Simulation summary

Q: What does r²SCAN give for SrLa₂F₈ in Cm, No. 8?
A: The calculated band gap of the nonpolar reference structure is 7.25 eV.